Computed values

- CdCN2 (R-3m): LDA unit cell volume (hexagonal axes, 12 atoms) 151.1 Å³, volume per atom 12.59 Å³
- titanium carbide (TiC) (P6_3/mmc, hexagonal): MACE-MPA-0 (machine-learned potential) conventional cell volume 84.73 Å³, number of formula units Z 4
- PrPt intermetallic (Pnma, orthorhombic): B3LYP cell volume (Z = 4) 206.6 Å³
- α-copper(I) azide: B3LYP unit cell volume (Z = 8) 777.6 Å³
- aluminum tantalum carbide Al2Ta3C5 (C2/m, monoclinic): PBE cell volume V (20 atoms) 214.3 Å³, volume per atom 10.72 Å³
- zirconium monogermanide (ZrGe) (Fm-3m, cubic): PBEsol volume of the conventional unit cell 158.7 Å³, number of atoms in the cell 8
- TiTaAl6 intermetallic (Cmmm, orthorhombic): PBEsol volume of the unit cell (16 atoms) 250.1 Å³, volume per atom 15.63 Å³
- Sr3Au2Sn4 (C2/m): r2SCAN conventional cell volume 518.2 Å³, number of atoms in the cell 18, volume per atom 28.79 Å³
- Cd4Hg2SSe5 (P3m1): PBE+D3 unit cell volume 343.5 Å³, number of formula units Z 1
- ordered Sc0.5Ga0.5NO4 (P-4, tetragonal): MACE-MPA-0 (machine-learned potential) cell volume 151.5 Å³, number of atoms in the cell 12
- Pt2CuIn (P4/mmm): PET-OMat-S (machine-learned potential) cell volume 63.34 Å³, number of formula units Z 1
- yttrium gallium aluminum arsenide YGa2AlAs4 (Pm, monoclinic): PBEsol cell volume V (Z = 1) 202.3 Å³